Ag2CdSiTe3S in Cm, #8, electrons
functional: HSE06 + SOC
Seebeck coefficient at 600 K and a carrier concentration of 1e+18 cm⁻³: -356 μV/K
Seebeck coefficient at 600 K and a carrier concentration of 1e+19 cm⁻³: -180 μV/K
Seebeck coefficient at 600 K and a carrier concentration of 1e+20 cm⁻³: -91 μV/K